hexagonal Hf5Sn4 (space group P63/mcm) by DFT (r2SCAN) → heat capacity at 50 K and constant volume 94.5 J/(mol K), heat capacity at 100 K and constant volume 171.0 J/(mol K), heat capacity at 200 K and constant volume 208.8 J/(mol K), heat capacity at 298 K and constant volume 216.9 J/(mol K), heat capacity at 600 K and constant volume 222.3 J/(mol K), heat capacity at 1000 K and constant volume 224.1 J/(mol K)
Mg2GeS4 (space group I-42m) by DFT (r2SCAN) → heat capacity at 50 K and constant volume 37.1 J/(mol K), heat capacity at 100 K and constant volume 80.5 J/(mol K), heat capacity at 200 K and constant volume 133.0 J/(mol K), heat capacity at 298 K and constant volume 152.6 J/(mol K), heat capacity at 600 K and constant volume 168.7 J/(mol K), heat capacity at 1000 K and constant volume 172.2 J/(mol K)
orthorhombic Ni(O2)F (space group C2221) by r²SCAN+U → heat capacity at 50 K and constant volume 11.2 J/(mol K), heat capacity at 100 K and constant volume 32.0 J/(mol K), heat capacity at 200 K and constant volume 61.2 J/(mol K), heat capacity at 298 K and constant volume 76.0 J/(mol K), heat capacity at 600 K and constant volume 91.6 J/(mol K), heat capacity at 1000 K and constant volume 96.4 J/(mol K)
B2 MnNi by DFT (r2SCAN) → heat capacity at 50 K and constant volume 6.8 J/(mol K), heat capacity at 100 K and constant volume 25.4 J/(mol K), heat capacity at 200 K and constant volume 41.4 J/(mol K), heat capacity at 298 K and constant volume 45.8 J/(mol K), heat capacity at 600 K and constant volume 48.8 J/(mol K), heat capacity at 1000 K and constant volume 49.4 J/(mol K)
triclinic TcH3C2O2Cl2 (space group P-1) by r²SCAN+rVV10 → heat capacity at 50 K and constant volume 33 J/(mol K), heat capacity at 100 K and constant volume 71 J/(mol K), heat capacity at 200 K and constant volume 114 J/(mol K), heat capacity at 298 K and constant volume 139 J/(mol K), heat capacity at 600 K and constant volume 183 J/(mol K), heat capacity at 1000 K and constant volume 211 J/(mol K)
tetragonal zinc gallium selenide (ZnGa2Se4) (space group P-42m) by DFT (r2SCAN) → heat capacity at 50 K and constant volume 56.7 J/(mol K), heat capacity at 100 K and constant volume 113.4 J/(mol K), heat capacity at 200 K and constant volume 154.0 J/(mol K), heat capacity at 298 K and constant volume 164.5 J/(mol K), heat capacity at 600 K and constant volume 172.2 J/(mol K), heat capacity at 1000 K and constant volume 173.6 J/(mol K); vs lab value: ZnGa2Se4 (phase not stated): heat capacity 166.6 J/(mol K) (300 K, smoothed values)
rhombohedral CaNiPt3O8 (space group R-3m) by r²SCAN+U → heat capacity at 50 K and constant volume 34 J/(mol K), heat capacity at 100 K and constant volume 86 J/(mol K), heat capacity at 200 K and constant volume 179 J/(mol K), heat capacity at 298 K and constant volume 238 J/(mol K), heat capacity at 600 K and constant volume 298 J/(mol K), heat capacity at 1000 K and constant volume 315 J/(mol K)
orthorhombic Ba2Ta2TeO10 (space group Pbca) by DFT (r2SCAN) → heat capacity at 50 K and constant volume 64 J/(mol K), heat capacity at 100 K and constant volume 135 J/(mol K), heat capacity at 200 K and constant volume 231 J/(mol K), heat capacity at 298 K and constant volume 285 J/(mol K), heat capacity at 600 K and constant volume 345 J/(mol K), heat capacity at 1000 K and constant volume 363 J/(mol K)
cubic Ba4Ga6O12S (space group I-43m) by DFT (r2SCAN) → heat capacity at 50 K and constant volume 126 J/(mol K), heat capacity at 100 K and constant volume 251 J/(mol K), heat capacity at 200 K and constant volume 389 J/(mol K), heat capacity at 298 K and constant volume 458 J/(mol K), heat capacity at 600 K and constant volume 536 J/(mol K), heat capacity at 1000 K and constant volume 559 J/(mol K)
cubic Mg6MnSe8 (space group Fm-3m) by DFT (r2SCAN) → heat capacity at 50 K and constant volume 99 J/(mol K), heat capacity at 100 K and constant volume 234 J/(mol K), heat capacity at 200 K and constant volume 328 J/(mol K), heat capacity at 298 K and constant volume 352 J/(mol K), heat capacity at 600 K and constant volume 369 J/(mol K), heat capacity at 1000 K and constant volume 372 J/(mol K)
Rb2PdSe2 (space group Immm) by r²SCAN+rVV10 → heat capacity at 50 K and constant volume 62.0 J/(mol K), heat capacity at 100 K and constant volume 98.0 J/(mol K), heat capacity at 200 K and constant volume 116.5 J/(mol K), heat capacity at 298 K and constant volume 121.0 J/(mol K), heat capacity at 600 K and constant volume 123.5 J/(mol K), heat capacity at 1000 K and constant volume 124.5 J/(mol K)
monoclinic Sn(NH2)2F2 (space group C2/m) by r²SCAN+rVV10 → heat capacity at 50 K and constant volume 21.6 J/(mol K), heat capacity at 100 K and constant volume 49.5 J/(mol K), heat capacity at 200 K and constant volume 90.0 J/(mol K), heat capacity at 298 K and constant volume 117.9 J/(mol K), heat capacity at 600 K and constant volume 160.2 J/(mol K), heat capacity at 1000 K and constant volume 183.6 J/(mol K)
monoclinic potassium yttrium polyphosphate (KYP4O12) (space group C2/c) by DFT (r2SCAN) → heat capacity at 50 K and constant volume 50 J/(mol K), heat capacity at 100 K and constant volume 124 J/(mol K), heat capacity at 200 K and constant volume 225 J/(mol K), heat capacity at 298 K and constant volume 288 J/(mol K), heat capacity at 600 K and constant volume 382 J/(mol K), heat capacity at 1000 K and constant volume 421 J/(mol K)
trigonal Sr5Bi2Te2S6 (space group P-3m1) by r²SCAN+rVV10 → heat capacity at 50 K and constant volume 136 J/(mol K), heat capacity at 100 K and constant volume 264 J/(mol K), heat capacity at 200 K and constant volume 339 J/(mol K), heat capacity at 298 K and constant volume 357 J/(mol K), heat capacity at 600 K and constant volume 370 J/(mol K), heat capacity at 1000 K and constant volume 372 J/(mol K)
triclinic magnesium hexafluoroantimonate (MgSb2F12) (space group P-1) by r²SCAN+rVV10 → heat capacity at 50 K and constant volume 61 J/(mol K), heat capacity at 100 K and constant volume 144 J/(mol K), heat capacity at 200 K and constant volume 246 J/(mol K), heat capacity at 298 K and constant volume 297 J/(mol K), heat capacity at 600 K and constant volume 351 J/(mol K), heat capacity at 1000 K and constant volume 364 J/(mol K)
orthorhombic Cr2S2IBr (space group Pmm2) by r²SCAN+rVV10 → heat capacity at 50 K and constant volume 37.8 J/(mol K), heat capacity at 100 K and constant volume 79.8 J/(mol K), heat capacity at 200 K and constant volume 122.4 J/(mol K), heat capacity at 298 K and constant volume 136.2 J/(mol K), heat capacity at 600 K and constant volume 145.8 J/(mol K), heat capacity at 1000 K and constant volume 148.2 J/(mol K)
hexagonal LiBaP (space group P63/mmc) by r²SCAN+rVV10 → heat capacity at 50 K and constant volume 21.9 J/(mol K), heat capacity at 100 K and constant volume 42.0 J/(mol K), heat capacity at 200 K and constant volume 61.5 J/(mol K), heat capacity at 298 K and constant volume 68.1 J/(mol K), heat capacity at 600 K and constant volume 72.9 J/(mol K), heat capacity at 1000 K and constant volume 74.1 J/(mol K)
rhombohedral Li(O2)4 (space group R-3m) by DFT (r2SCAN) → heat capacity at 50 K and constant volume 54.0 J/(mol K), heat capacity at 100 K and constant volume 117.0 J/(mol K), heat capacity at 200 K and constant volume 164.7 J/(mol K), heat capacity at 298 K and constant volume 180.0 J/(mol K), heat capacity at 600 K and constant volume 201.6 J/(mol K), heat capacity at 1000 K and constant volume 214.2 J/(mol K)
Sr(OH)2 (space group Pnma) by DFT (r2SCAN) → heat capacity at 50 K and constant volume 14.5 J/(mol K), heat capacity at 100 K and constant volume 39.0 J/(mol K), heat capacity at 200 K and constant volume 68.5 J/(mol K), heat capacity at 298 K and constant volume 83.0 J/(mol K), heat capacity at 600 K and constant volume 99.5 J/(mol K), heat capacity at 1000 K and constant volume 107.0 J/(mol K); vs lab value: heat capacity 74.89 J/(mol K) (298.15 K)
MnGeO3 (space group C2/c) by r²SCAN+U → heat capacity at 50 K and constant volume 13.5 J/(mol K), heat capacity at 100 K and constant volume 40.5 J/(mol K), heat capacity at 200 K and constant volume 75.5 J/(mol K), heat capacity at 298 K and constant volume 94.0 J/(mol K), heat capacity at 600 K and constant volume 114.5 J/(mol K), heat capacity at 1000 K and constant volume 121.0 J/(mol K)
monoclinic VP2O7 (space group C2/c) by r²SCAN+U → heat capacity at 50 K and constant volume 19 J/(mol K), heat capacity at 100 K and constant volume 58 J/(mol K), heat capacity at 200 K and constant volume 118 J/(mol K), heat capacity at 298 K and constant volume 155 J/(mol K), heat capacity at 600 K and constant volume 210 J/(mol K), heat capacity at 1000 K and constant volume 233 J/(mol K)
monoclinic GeSi2O6 (space group C2/c) by DFT (r2SCAN) → heat capacity at 50 K and constant volume 22.5 J/(mol K), heat capacity at 100 K and constant volume 54.9 J/(mol K), heat capacity at 200 K and constant volume 106.2 J/(mol K), heat capacity at 298 K and constant volume 140.4 J/(mol K), heat capacity at 600 K and constant volume 190.8 J/(mol K), heat capacity at 1000 K and constant volume 210.6 J/(mol K)
cubic PdGe2 (space group Fm-3m) by DFT (r2SCAN) → heat capacity at 50 K and constant volume 29.7 J/(mol K), heat capacity at 100 K and constant volume 55.5 J/(mol K), heat capacity at 200 K and constant volume 69.0 J/(mol K), heat capacity at 298 K and constant volume 72.0 J/(mol K), heat capacity at 600 K and constant volume 74.1 J/(mol K), heat capacity at 1000 K and constant volume 74.7 J/(mol K)
monoclinic Ca2CoTeO6 (space group P21/c) by r²SCAN+U → heat capacity at 50 K and constant volume 24 J/(mol K), heat capacity at 100 K and constant volume 78 J/(mol K), heat capacity at 200 K and constant volume 155 J/(mol K), heat capacity at 298 K and constant volume 194 J/(mol K), heat capacity at 600 K and constant volume 232 J/(mol K), heat capacity at 1000 K and constant volume 243 J/(mol K)